Computed values

Formula & Symmetry & Method & p-type doping limit relative to the valence band maximum [eV] & n-type Fermi-level pinning position below the conduction band edge [eV] \\
\hline
ordered Hg$_{0.2}$Cd$_{0.8}$Te & I-4 & the study of doping limits (r2SCAN, against HSE06's band edges) & -0.22 & -0.21 \\
KCuO & Ibca & the study of doping limits (r2SCAN, against HSE06's band edges) & -0.35 & 0.74 \\